Crystal  Symmetry  Functional  Remark  Result
LuRe2SiC  Cmcm  r2SCAN  -  net magnetic moment 0.00 μB/formula unit
Nb2O4BrCl  P-1  r2SCAN+rVV10  -  total spin moment per formula unit 0.00 μB
FeAgZn6  P4/mmm  r2SCAN  -  total spin moment per formula unit 0.00 μB
EuF2  Fm-3m  r2SCAN0  -  net moment per formula unit 7.00 μB
InBr  P-3m1  r2SCAN+rVV10  -  net magnetic moment 0.00 μB per formula unit
EuIrGe  I41md  r2SCAN  -  total spin moment 0.00 μB/formula unit
Hf7ZrO16  I-4m2  r2SCAN  -  total magnetic moment 0.00 μB/formula unit
NiNbSe3  C2/m  r2SCAN+rVV10  the magnetic order is undecided  net moment per formula unit 0.00 μB
PdCo3  Fm-3m  PBE  another spin order may be lower  total magnetic moment 5.64 μB/formula unit
AlS  P-62c  rev-vdW-DF2  -  net moment per formula unit 0.00 μB
FeMg2  Cmcm  LDA  another spin order may be lower  net moment per formula unit 2.26 μB
SnMo2O6  Cmmm  r2SCAN+U+rVV10  the magnetic order is undecided  net magnetic moment 0.00 μB per formula unit